Calculated properties

wurtzite gallium(III) phosphide, Ga antisite on the P site (Ga_P), in the growth limit that most favours this defect by r2SCAN with HSE06 band edges => formation energy with Fermi level at valence band top (charge +1) 1.61 eV, formation energy with Fermi level at valence band top (charge 0) 1.92 eV, formation energy with Fermi level at valence band top (charge -1) 2.62 eV, formation energy with Fermi level at valence band top (charge -2) 3.82 eV
magnesium selenite [#62], Cu-on-Mg substitution (Cu_Mg), in the growth limit that most favours this defect by r2SCAN with HSE06 band edges => formation energy with Fermi level at valence band top (charge -1) 3.30 eV, formation energy with Fermi level at valence band top (charge -3) 15.24 eV
Ruddlesden-Popper SrLa2Al2O7, La vacancy (V_La), in the growth limit that most favours this defect by r2SCAN with HSE06 band edges (remark: further charges may be stable) => formation energy with Fermi level at valence band top (charge -1) 6.84 eV, formation energy with Fermi level at valence band top (charge -2) 6.88 eV, formation energy with Fermi level at valence band top (charge -3) 8.34 eV
triclinic CaGe2O5, Cl-on-O substitution (Cl_O), 2i, frac. coords. 0.38 0.23 0.07, growth conditions minimizing the defect's E_form by r2SCAN with HSE06 band edges => formation energy with Fermi level at valence band top (charge -1) 6.92 eV
hafnium titanate [#13], H interstitial defect (H_i), in the growth limit that most favours this defect by r2SCAN with HSE06 band edges => formation energy with Fermi level at valence band top (charge +1) -1.96 eV, formation energy with Fermi level at valence band top (charge -1) 5.96 eV
Bi2O2(TeO3) [Aem2], Sb on Te's site, in the growth that favours it most by r2SCAN+rVV10 with HSE06 band edges => formation energy with Fermi level at valence band top (charge +1) 0.69 eV, formation energy with Fermi level at valence band top (charge -1) 2.75 eV
Zn4SeS3 [P-43m], S on Se's site, in the growth that favours it most by r2SCAN with HSE06 band edges => formation energy with Fermi level at valence band top (charge 0) -0.05 eV
Ca5SeS4 [C2/m], F on S's site, site 4i at 0.4 0 0.1, in the growth that favours it most by r2SCAN with HSE06 band edges => formation energy with Fermi level at valence band top (charge +1) -1.94 eV, formation energy with Fermi level at valence band top (charge 0) 1.24 eV